compound  space group  functional  remark  magnetic moment per formula unit [μB]
BiSbScFeO6  R3  PBEsol  another spin order may be lower  5.0
Pb2MnI6  R-3m  r²SCAN+rVV10  -  5.00
NiBe3Zn2  R-3m  r²SCAN  -  0.00
GaAl3  Pm-3m  r²SCAN  -  0.00
B2 LuPd  -  HSEsol  -  0.00
Cu3Mg2TaO6  P6_3/mcm  r²SCAN  -  0.00
La2FeAlS6  Fm-3m  PBEsol  doubtful; another spin order may be lower  2.01
NiPd4In  Cmmm  r²SCAN  another spin order may be lower  1.11